Simulation summary

Zn₄P₆S₁₈ (C2/m), (001)-oriented surface, top layer 3 S, then 2 S; r2SCAN+rVV10; surface energy 0.13 J/m2
Zr₈Sn intermetallic (I4/mmm), (110)-oriented surface, 20.4 Å film; r2SCAN; surface energy 1.78 J/m2